First-principles data

BaMg3O4 (space group Cmmm); rigid-ion Morse (force field); unit cell volume: 196.2 Å³; number of atoms in the cell: 16